Computed values

- Li4ScOsO6 in C2: r2SCAN net moment 0.0 μB per atom
- Al<sub>2</sub>Si<sub>2</sub>O<sub>7</sub> in C2/c, No. 15, silicon vacancy: HSE06 (remark: further charges may be stable) transition level above valence band (-3/-4) 5.02 eV, transition level below conduction band (-3/-4) 2.17 eV
- MgHg<sub>2</sub>Se<sub>3</sub> in Imm2, No. 44: r2SCAN+rVV10 and r2SCAN largest longitudinal e 0.38 C/m², largest longitudinal d 9.4 pC/N, largest shear d 17.2 pC/N, size of hydrostatic d 0.1 pC/N, largest longitudinal g 68.2 mV m/N, largest thickness coupling k2 1.3 %
- Ba4Pd3Zn in Pmm2: r2SCAN absorption of a small sphere in water (400 to 700 nm) 22 μm²/μm³, absorption of a small sphere in water (700 to 1350 nm) 8.1 μm²/μm³
- Pd<sub>5</sub>Cd in P4/mmm, No. 123: optB88-vdW calculated band gap 0.0 eV
- V<sub>3</sub>Cr<sub>3</sub>Mn<sub>2</sub> in Pmmm, No. 47: r2SCAN + spin-orbit coupling spin magnetisation 0.08 T
- amorphous Tm<sub>2</sub>O<sub>3</sub>/3C-SiC gate stack: r2SCAN (remark: a learned potential made the glass; this method failed its lab check) insulator density 8.942 g/cm³, insulator's optical permittivity 3.737
- BaTiNiAs2 in I-4m2, neutral Ni-on-Ti antisite, 25-atom cell: r2SCAN+rVV10 (remark: doubtful: the moment doesn't fit the electron count, so bands are partly filled on this k-mesh) calculated gap between filled and empty levels 0.000 eV
- C8H12CuN6O8 in P21/c: r2SCAN+rVV10 calculated least direct gap 2.00 eV
- Pt2CdSi in Pmmn: r2SCAN colour CIELAB (L*) 77, colour CIELAB (a*) -1, colour CIELAB (b*) 0.00, colour CIELAB (C*) 1
- hexagonal GaN: r2SCAN density 6.12 g/cm³, energy above competing phases -623 meV/atom [measured: density 6.1 g/cm³ (298 K)]
- Nb<sub>3</sub>In on top of GaSb(001): r2SCAN interface energy 0.31 J/m²
- Al<sub>2</sub>(SO<sub>4</sub>)(OH)<sub>3</sub>Cl·6H<sub>2</sub>O in C2/c, No. 15: r2SCAN+rVV10 hole mass (at 8° from the normal to the bc plane) 7.1 m_e
- ZrSe<sub>3</sub> in P2<sub>1</sub>/m, No. 11: HSE06 calculated least direct gap 1.39 eV
- BaSrSn<sub>2</sub> in Pmc2<sub>1</sub>, No. 26: r2SCAN states at the Fermi level per eV per atom of its element (Ba 5d) 0.47, states at the Fermi level per eV per atom of its element (Sr 4d) 0.33, states at the Fermi level per eV per atom of its element (Sn 5s) 0.022, states at the Fermi level per eV per atom of its element (Sn 5p) 0.20
- ScRhAuZn in I-4m2: r2SCAN permittivity at 633 nm (ε1) 0.68, permittivity at 633 nm (ε2) 18